Calculated properties

CoPtCu (space group Imm2) | r2SCAN | lowest Γ-point phonon frequency excluding acoustic modes (imaginary reported as negative) -135.0 1/cm